When tetragonal La2Ir4AgGe3 (P-4m2) is calculated with r²SCAN, the absorption cross section per unit volume of a small sphere in water from 400 to 700 nm is 14 μm²/μm³ and the absorption cross section per unit volume of a small sphere in water from 700 to 1350 nm is 4.6 μm²/μm³.
When monoclinic EuP5O14 (P21/c) is calculated with r²SCAN, the m* of holes at 16° from the a-axis is 28 m0, the hole effective mass mh* at 16° from the (001) normal is 33 m0 and the hole effective mass along the b axis is 43 m0.
When tetragonal ZnBeTe2 (I-42d) is calculated with r²SCAN+rVV10, the bulk modulus B is 56 GPa.
When monoclinic Y2MgF8 (C2/m) is calculated with r²SCAN, the high-frequency dielectric constant is 2.26, the ε_ion is 6.03, the refractive index n is 1.50, the birefringence is 0.037, the below-bandgap Fresnel reflectance is 0.040 and the αel is 10.0 Å³ per formula unit.
We ran r²SCAN on tetragonal B2CS (I-42d) (absolute temperature 300 K) and found that its κL,a is 130 W m⁻¹ K⁻¹, its lattice thermal conductivity along the b axis is 130 W m⁻¹ K⁻¹ and its κL along c is 150 W m⁻¹ K⁻¹.
When trigonal Mg3Sn3S4Se2 (P3m1) is calculated with LDA, the near-Fermi-level density of states (DOS, window half-width ≈ 0.4 eV) is 0.120 states/eV per atom.
When ZrTi2N (Cmmm) is calculated with r²SCAN+DMFT at 600 K with a fixed double counting, the magnetic-ion contribution to the states at the poorer edge of the DMFT gap (0 if there is no gap or a wide band sets it) is 0.00 %.
When orthorhombic Zn3Ru8Te19 (Pmn21) (gap: HSE06, wavelength: 365, period: 100, width: 30, height: 150) is calculated with Meep, on r²SCAN+rVV10 with the gap of HSE06, the wire-grid polarisation extinction ratio for 365 nm light is 58.8 dB and the pass-axis transmittance of the wire grid at 365 nm is 57 %.
We ran GGA-PBEsol on Pb5SO8 (P21/c) (-2% biaxial strain in the (001) plane) and found that its lowest ω_opt(Γ) (< 0 if imaginary) is 24.41 cm^-1.
We ran r²SCAN on monoclinic ordered Cs0.75Li0.25F (C2/m) and found that its electron effective mass in a direction tilted 4 degrees from the a axis is 0.50 m0 and its effective mass of electrons in the plane perpendicular to that direction is 0.48 m0.
When cubic MgAgP (F-43m) is calculated with GGA-PBEsol, the longitudinal wave velocity of the polycrystalline aggregate is 5.055 km s⁻¹, the vt (polycrystal) is 2.667 km s⁻¹ and the Debye temperature from elastic constants is 335.9 K.
When MgBr2 on MoS2 is calculated with r²SCAN+rVV10 with HSE06 band edges, the CBM of MgBr2 relative to MoS2 is 2.03 eV.
We ran r²SCAN on orthorhombic CaTaO2N (Pna21) and found that its ΔEf is -2.63 eV/atom.
When Sr4SiP4 (P-43n) is calculated with r²SCAN+rVV10, the ΔEf is -1.23 eV/atom.
When trigonal ordered In0.25Ga0.75N (P3m1) is calculated with r²SCAN + SOC (remark: The undoped crystal's own electrons and holes change the coefficient by 10 μV/K or more up to 10¹⁸ per cm³ at 900 K, and the second set's often at heavier doping and lower temperature too. Those values hang on the gap, and on giving electrons and holes the same relaxation time. r2SCAN usually makes a gap too narrow. HSE06 gives these bands a gap of 1.85 eV), the intrinsic a-axis thermopower at 600 K is -623 μV/K, the intrinsic a-axis thermopower at 900 K is -399 μV/K, the intrinsic Seebeck coefficient along the c axis at 600 K is -907 μV/K and the intrinsic Seebeck coefficient along the c axis at 900 K is -620 μV/K.
We ran r²SCAN on Mo3S4 (R-3) and found that its root-mean-square displacement of Mo along one axis at 0 K is 0.035 Å and its root-mean-square displacement of S along one axis at 0 K is 0.048 Å.